Calculated properties

Zn2Sb(BO3)3 (P-3c1) by r2SCAN+rVV10 -> magnetic moment 0.00 μB/atom